DFT results

With PBEsol, we obtain for Zr4ZnC2Bi [P-6m2] a unit cell volume (Z = 1) of 138.7 Å³.